First-principles data

ordered NaCl₀.₂Br₀.₈ (space group #139) by PBEsol+D3 => unit cell volume 494.0 Å³, number of atoms in the cell 20
half-Heusler TiPtSn (space group F-43m) by MS2 => unit cell volume 233.8 Å³, number of formula units Z 4